First-principles data

compound, space group, functional, result, expt.
BaPbZn2F8, I-4, r2SCAN shifted to the HSE06 gap + SOC, long-wavelength refractive index 1.59; ε∞ 2.52; n at 589 nm 1.60; birefringence in the long-wavelength limit 0.000; Δn(589 nm) 0.000; Abbe number 49, -
Tl₂Mn₃Br₈, "C2/m, monoclinic", r2SCAN+U+rVV10 shifted to the HSE06 gap, long-wavelength refractive index 1.97; ε∞ 3.88; n at 589 nm 2.03; birefringence in the long-wavelength limit 0.071; Δn(589 nm) 0.084; Abbe number 22, -
K₂CuCl₂F₂, "Cmce, orthorhombic", r2SCAN shifted to the HSE06 gap, long-wavelength refractive index 1.60; ε∞ 2.57; n at 589 nm 1.63; birefringence in the long-wavelength limit 0.073; Δn(589 nm) 0.075; Abbe number 29, -
C34H28N4, C2/m, r2SCAN+rVV10 shifted to the HSE06 gap, long-wavelength refractive index 1.89; ε∞ 3.56; n at 589 nm 2.00; birefringence in the long-wavelength limit 0.631; Δn(589 nm) 0.795; threshold energy for direct absorption of 1 per micrometer 1.64 eV, -
CsRb₂InP₂, "Ibam, orthorhombic", r2SCAN+rVV10 shifted to the HSE06 gap, long-wavelength refractive index 2.52; ε∞ 6.37; n at 589 nm 2.90; birefringence in the long-wavelength limit 0.133; Δn(589 nm) 0.195; threshold energy for direct absorption of 1 per micrometer 1.48 eV, -
lead(II) tellurate (PbTeO₄), "C2/c, monoclinic", r2SCAN shifted to the HSE06 gap, long-wavelength refractive index 2.19; ε∞ 4.81; n at 589 nm 2.27; birefringence in the long-wavelength limit 0.071; Δn(589 nm) 0.075; Abbe number 19, -
KMgNiAtO6, P312, r2SCAN+U shifted to the HSE06 gap, long-wavelength refractive index 1.83; ε∞ 3.35; n at 589 nm 1.90; birefringence in the long-wavelength limit 0.177; Δn(589 nm) 0.222; threshold energy for direct absorption of 1 per micrometer 2.82 eV, -
Sr2MnNbO6, I4/m, r2SCAN+U shifted to the HSE06 gap, long-wavelength refractive index 2.17; ε∞ 4.72; n at 589 nm 2.31; birefringence in the long-wavelength limit 0.014; Δn(589 nm) 0.112; threshold energy for direct absorption of 1 per micrometer 2.37 eV, -
CsKGa₂H₈, "R3̄, rhombohedral", r2SCAN shifted to the HSE06 gap, long-wavelength refractive index 1.59; ε∞ 2.54; n at 589 nm 1.62; birefringence in the long-wavelength limit 0.005; Δn(589 nm) 0.005; Abbe number 32, -
CsCr₃Se₃, "P6₃/m, hexagonal", r2SCAN shifted to the HSE06 gap, long-wavelength refractive index 2.63; ε∞ 6.94; n at 589 nm 2.41; birefringence in the long-wavelength limit 0.395; Δn(589 nm) 0.500; threshold energy for direct absorption of 1 per micrometer 1.69 eV, -
ordered Zr₀.₇₅Ti₀.₂₅O₂, "I4̄2m, tetragonal", r2SCAN shifted to the HSE06 gap, long-wavelength refractive index 2.18; ε∞ 4.77; n at 589 nm 2.23; birefringence in the long-wavelength limit 0.111; Δn(589 nm) 0.122; Abbe number 36, -
Ca₃ZnP, "Pnma, orthorhombic", r2SCAN+rVV10 shifted to the HSE06 gap, long-wavelength refractive index 5.86; ε∞ 34.3; n at 589 nm 1.81; birefringence in the long-wavelength limit 2.508; Δn(589 nm) 1.222; threshold energy for direct absorption of 1 per micrometer 0.30 eV, -
KPbMnBr5, C2/c, r2SCAN+U+rVV10 shifted to the HSE06 gap, long-wavelength refractive index 1.89; ε∞ 3.56; n at 589 nm 1.95; birefringence in the long-wavelength limit 0.034; Δn(589 nm) 0.038; Abbe number 19, -
K₄BaBr₆, "Cmcm, orthorhombic", r2SCAN+rVV10 shifted to the HSE06 gap, long-wavelength refractive index 1.67; ε∞ 2.78; n at 589 nm 1.70; birefringence in the long-wavelength limit 0.017; Δn(589 nm) 0.018; Abbe number 36, -
manganic oxide (Mn₂O₃), "R3̄, rhombohedral", r2SCAN+U shifted to the HSE06 gap, long-wavelength refractive index 2.60; ε∞ 6.75; n at 589 nm 3.01; birefringence in the long-wavelength limit 0.026; Δn(589 nm) 0.013; threshold energy for direct absorption of 1 per micrometer 2.34 eV, Mn2O3 (phase not stated): refractive index 2.35
Sr₂TmNbO₆, "Imm2, orthorhombic", r2SCAN shifted to the HSE06 gap, long-wavelength refractive index 1.99; ε∞ 3.98; n at 589 nm 2.04; birefringence in the long-wavelength limit 0.004; Δn(589 nm) 0.005; Abbe number 32, -